| Compound | Symmetry | Functional | Result |
|---|---|---|---|
| hexagonal yttrium orthoferrite | P6_3cm, hexagonal | r²SCAN+U | volume of the unit cell 375.6 Å³; number of atoms in the cell 30 |
| BO3Tl | R-3c, rhombohedral | r²SCAN | unit cell volume (hexagonal axes, 30 atoms) 345.9 Å³ |
| V5CN4 | R-3m | PET-MAD-S 1.6 (machine-learned potential) | unit cell volume (hexagonal axes, Z = 3) 261.0 Å³ |
| AuF7SnSr | Pmmm, orthorhombic | r²SCAN | unit cell volume (10 atoms) 201.7 Å³; volume per atom 20.17 Å³ |
| CrH7K2Mn | Pca2_1, orthorhombic | r²SCAN | cell volume (44 atoms) 616.4 Å³ |
| monoclinic vanadium ditelluride | - | r²SCAN+D3(BJ) | unit-cell volume (Z = 6) 436.9 Å³ |
| Mg2PbSnSe4 | Pmm2 | LDA | volume of the conventional unit cell (8 atoms) 188.2 Å³ |
| Li2LaCeSe4 | P2/m | r²SCAN+rVV10 | unit-cell volume 202.6 Å³; number of atoms in the cell 8; volume per atom 25.32 Å³ |
| MnSi2Sm | Cmcm, orthorhombic | r²SCAN | cell volume 287.2 Å³; number of formula units Z 4; volume per atom 17.95 Å³ |
| Al2InIr2NiTi3 | Amm2, orthorhombic | GGA-PBEsol | cell volume (Z = 2) 271.1 Å³; volume per atom 15.06 Å³ |
| Cu | Fm-3m | GGA-PBE | volume of the unit cell (4 atoms) 48.09 Å³ |
| Ga2Zn3 | P-3m1, trigonal | PET-OMat-S (machine-learned potential) | unit cell volume 93.25 Å³; number of atoms in the cell 5; volume per atom 18.65 Å³ |
| S5SeSn6 | P-3m1, trigonal | PET-OMAD-S (machine-learned potential) | unit-cell volume (Z = 1) 288.6 Å³ |
| MgP2Sn2 | R-3m, rhombohedral | rev-vdW-DF2 | unit cell volume (hexagonal axes, Z = 3) 338.1 Å³ |
| Mn3P2 | Pnma | r²SCAN | unit cell volume (Z = 4) 284.4 Å³; volume per atom 14.22 Å³ |
| Ag3Te8Y3Zr | R-3m, rhombohedral | PET-OMAD-S (machine-learned potential) | cell volume V (hexagonal axes, Z = 3) 1307 Å³ |
| cristobalite-type germania | P4_12_12, tetragonal | HSE | conventional cell volume 187.4 Å³; number of formula units Z 4; volume per atom 15.62 Å³ |
| barium yttrium oxide | Fd-3m, cubic | SevenNet-l3i5 (machine-learned potential) | cell volume V 1018 Å³; number of formula units Z 8 |
| Co3Cu2In2Ni | Fmmm, orthorhombic | GGA-PBEsol | volume of the conventional unit cell 410.1 Å³; number of atoms in the cell 32 |
| ScVC2 | R-3m | r²SCAN | unit cell volume (hexagonal axes, 12 atoms) 125.3 Å³; volume per atom 10.44 Å³ |
| Ni3Sn | I4/mmm | HSE | unit cell volume (Z = 2) 100.2 Å³; volume per atom 12.53 Å³ |
| orthorhombic copper germanium selenide | - | PET-OMAD-S (machine-learned potential) | unit cell volume (Z = 2) 253.6 Å³ |
| LaSe2Tl | R-3m, rhombohedral | GGA-PBEsol | unit cell volume (hexagonal axes) 369.6 Å³; number of atoms in the cell 12 |
| NiPt2 | P-3m1, trigonal | EAM (force field) | volume of the conventional unit cell 40.69 Å³; number of formula units Z 1 |
| Br2ClIn | C2, monoclinic | PET-OMAD-S+D3(BJ) (machine-learned potential) | cell volume (Z = 4) 444.0 Å³ |
| CoGeZr2 | P2_1/m, monoclinic | PET-OMat-S (machine-learned potential) | unit cell volume 143.5 Å³; number of atoms in the cell 8; volume per atom 17.93 Å³ |
| Bi2Ge2O7 | C2/m, monoclinic | r²SCAN | volume of the conventional unit cell (22 atoms) 325.2 Å³ |
| Tl2Cu2SiSe4 | Ibam | HSE | unit cell volume (36 atoms) 877.3 Å³ |
| B3Fe10Ga | Fm-3m, cubic | r²SCAN | unit-cell volume 1204 Å³; number of atoms in the cell 112 |
| Br6PdRa | R-3m, rhombohedral | PBE0-1/3 | volume of the conventional unit cell (hexagonal axes) 781.7 Å³; number of atoms in the cell 24 |
| Sr3CoIrO6 | R-3c | CHGNet 0.3.0 (machine-learned potential) | unit cell volume (hexagonal axes, Z = 6) 917.5 Å³ |
| CaGaPt2Zn | P4/nmm, tetragonal | HSE | unit-cell volume 186.0 Å³; number of formula units Z 2 |